Simulation summary

We ran hybrid DFT (HSE06) on CsPuGeS4 (space group P-1) and found that its calculated least direct gap is 2.90 eV.

When FrNa2NbO4 (space group I-42m) is calculated with DFT (r2SCAN), the field gradient Vzz (Nb) is -3.95 ×10²¹ V/m², the field gradient's asymmetry (Nb) is 0.00, the quadrupole coupling size (Nb) is 30.6 MHz, the highest NQR line (Nb) is 5.10 MHz, the field gradient Vzz (O) is -1.36 ×10²¹ V/m² and the field gradient's asymmetry (O) is 0.58.

When Li2MnFeB2O6 (space group Cc) is calculated with r2SCAN+U, the mean spins with what they induce (Mn) is 5 μB and the mean spins with what they induce (Fe) is 4 μB.

We ran r2SCAN+rVV10 on the (110) surface of CuSn2Sb3 (space group Cc) (ending in half a plane of Sb over Sn) and found that its work function is 4.8 eV.